{"compound": "Nb2As3", "space_group": "C2/m", "method": "DFT (r2SCAN)", "cell volume (20 atoms) [Å³]": 388.5}